First-principles data

With PBEsol+DMFT, we obtain for B19 NbPt (uniaxial strain ε = +0.8% along [001]) an electronic specific heat coefficient of 4.282 mJ/(mol K²).
With PBEsol+DMFT, we obtain for Mo₂SSeTe₂ (space group P3m1) an electronic specific heat coefficient of 1.818 mJ/(mol K²).
Calculations on VRu8 (space group I4/mmm) with PBEsol+DMFT yield an electronic specific heat coefficient of 34.497 mJ/(mol K²).
With PBEsol+DMFT, we obtain for MnRu₂Li (space group R3̄m) (under an applied pressure of 9 GPa) an electronic specific heat coefficient of 18.996 mJ/(mol K²).